First-principles data

## Ag3Ga in Pm-3m, -0.8% biaxial strain parallel to (111)
r²SCAN results
electronic DOS in a window of about ±0.2 eV centered on the Fermi energy: 0.298 states/eV per atom
mean magnitude of the group velocity on the Fermi surface: 12.01 10⁵ m/s
elastic strain energy: 1.130 meV per atom
average in-plane stress (σxx + σyy)/2 (tensile > 0): -1.315 GPa

## D03-ordered triiron aluminide
revTPSS results
electronic DOS in a window of about ±0.2 eV centered on the Fermi energy: 0.860 states/eV per atom
mean magnitude of the group velocity on the Fermi surface: 2.602 10⁵ m/s
spin polarization near the Fermi level: -51.58 %
largest atomic spin magnetic moment: 2.343 μB
lab value: ordered moment 1.46 μB (D03, for Fe, 298 K, A site, neutron diffraction)

## RhZn in Pm-3m, (110) surface, slab thickness = 14.7 Å
r²SCAN results
remark: doubtful: the k-mesh, or the interpolation on it, may be too coarse
electronic DOS in a window of about ±0.2 eV centered on the Fermi energy: 0.650 states/eV per atom

## Ba2AuCu in Amm2, (010) surface, slab thickness = 11.3 Å
HSE03 results
remark: doubtful
electronic DOS in a window of about ±0.2 eV centered on the Fermi energy: 0.758 states/eV per atom

## Ta2WGe3Si3 in C2, (001) surface, 13.2 Å film
PBEsol results
electronic DOS in a window of about ±0.2 eV centered on the Fermi energy: 0.573 states/eV per atom

## YMn2Pb2 in I4/mmm
HISS results
remark: not the ground state
electronic DOS in a window of about ±0.2 eV centered on the Fermi energy: 0.387 states/eV per atom
spin polarization near the Fermi level: 8.36 %
largest atomic spin magnetic moment: 4.522 μB

## ScBiSeTe2 in R-3m
rev-vdW-DF2 results
electronic DOS in a window of about ±0.2 eV centered on the Fermi energy: 0.097 states/eV per atom

## CaCuZnAl in R3m
LDA results
electronic DOS in a window of about ±0.2 eV centered on the Fermi energy: 0.415 states/eV per atom
mean magnitude of the group velocity on the Fermi surface: 6.580 10⁵ m/s

## eta-Ti3N2, (11-20) surface, slab thickness = 6.0 Å
r²SCAN results
electronic DOS in a window of about ±0.2 eV centered on the Fermi energy: 0.750 states/eV per atom

## TaRu in Cmcm, fixed TaCu cell
PBEsol results
electronic DOS in a window of about ±0.2 eV centered on the Fermi energy: 1.039 states/eV per atom

## Ti5RhPd4 in P4/mmm, (101) surface, slab thickness = 8.4 Å
rVV10 results
electronic DOS in a window of about ±0.2 eV centered on the Fermi energy: 1.306 states/eV per atom

## Nb5WMo4 in P4/mmm
LDA results
electronic DOS in a window of about ±0.2 eV centered on the Fermi energy: 0.630 states/eV per atom

## V4ZnC2As in P-6m2, +0.75% uniaxial strain along [11-20]
HSE06 results
electronic DOS in a window of about ±0.2 eV centered on the Fermi energy: 0.364 states/eV per atom
elastic strain energy: 0.715 meV per atom
axial stress under uniaxial loading (tensile positive): 2.409 GPa

## Hf3Ga2 in P4/mbm
PBEsol results
electronic DOS in a window of about ±0.2 eV centered on the Fermi energy: 1.034 states/eV per atom
Voigt–Reuss–Hill shear modulus: 76.53 GPa
isotropic Young's modulus in the Voigt–Reuss–Hill (VRH) scheme: 192.2 GPa
elastic stiffness constant C11: 237.2 GPa
elastic stiffness constant C12: 67.85 GPa
elastic stiffness constant C13: 102.9 GPa

## BaPt2InSn in P2_1/m, (010) surface, slab thickness = 9.3 Å
SCAN+rVV10 results
electronic DOS in a window of about ±0.2 eV centered on the Fermi energy: 0.482 states/eV per atom

## Hf2RuN3 in Immm
HISS results
electronic DOS in a window of about ±0.2 eV centered on the Fermi energy: 0.180 states/eV per atom

## distrontium cuprate (Sr2CuO3) in Immm, +1% biaxial strain parallel to (010)
r2SCAN+D4 results
electronic DOS in a window of about ±0.2 eV centered on the Fermi energy: 0.118 states/eV per atom

## Ba4Mg3Zn in P4/mmm
HSE06 results
electronic DOS in a window of about ±0.2 eV centered on the Fermi energy: 0.787 states/eV per atom
Voigt–Reuss–Hill shear modulus: 12.79 GPa
isotropic Young's modulus in the Voigt–Reuss–Hill (VRH) scheme: 30.63 GPa
elastic stiffness constant C11: 28.25 GPa
elastic stiffness constant C12: 9.94 GPa
elastic stiffness constant C13: 11.97 GPa

## MnCo2 in Fd-3m
LDA results
electronic DOS in a window of about ±0.2 eV centered on the Fermi energy: 1.443 states/eV per atom
spin polarization near the Fermi level: -10.06 %
largest atomic spin magnetic moment: 3.078 μB

## In2Au3Sb5 in R3m
r²SCAN results
electronic DOS in a window of about ±0.2 eV centered on the Fermi energy: 0.524 states/eV per atom

## Hf2Zn3Al3 in Pmmm
SCAN results
electronic DOS in a window of about ±0.2 eV centered on the Fermi energy: 0.261 states/eV per atom

## TaNb3AsBi3 in Pmm2, under uniaxial strain of +2.4% in the [010] direction, other dimensions fixed
optPBE-vdW results
electronic DOS in a window of about ±0.2 eV centered on the Fermi energy: 0.331 states/eV per atom
elastic strain energy: 6.333 meV per atom
axial stress under uniaxial loading (tensile positive): 3.837 GPa

## hexagonal Sb2Te
r2SCAN+D3(BJ) results
electronic DOS in a window of about ±0.2 eV centered on the Fermi energy: 0.072 states/eV per atom

## Y2BiTe in R-3m, (11-20) surface, slab thickness = 8.7 Å
AM05 results
electronic DOS in a window of about ±0.2 eV centered on the Fermi energy: 0.569 states/eV per atom